First-principles data

compound; space group; functional; unit-cell volume (Z = 1) [Å³]
tetragonal Sr2RhCdN; P4/mmm, #123; DFT-PBEsol; 110.7